First-principles data

- V2RuPt8 (space group C2/m): r2SCAN meta-GGA resistivity times mean free path along worst axis 19.1 ×10⁻¹⁶ Ω m², spin polarisation of current 8 %
- Sr₂InGeSe₅ (space group Cmc2₁): r²SCAN+rVV10 resistivity times mean free path along worst axis 600 ×10⁻¹⁶ Ω m²
- Ag-Ga-Al compound Ag₅Ga₂Al₂ (space group C2/m): r2SCAN meta-GGA resistivity times mean free path along worst axis 15.4 ×10⁻¹⁶ Ω m²
- lanthanum tin antimonide (La₈SnSb₅) (space group I4̄): r²SCAN+rVV10 resistivity times mean free path along worst axis 28.5 ×10⁻¹⁶ Ω m²